BiAl2S4 in P4/nnc
functional: HSE06 with spin-orbit coupling where it matters, averaged at 300 K, over all directions
mean hole mass in HSE06: 1.42 mₑ

tetragonal zinc aluminum selenide in I-4
functional: HSE06 with spin-orbit coupling where it matters, averaged at 300 K, over all directions
mean hole mass in HSE06: 1.10 mₑ

orthorhombic BaCaTi2O6 in Amm2
functional: HSE06 with spin-orbit coupling where it matters, averaged at 300 K, over all directions
mean hole mass in HSE06: 1.44 mₑ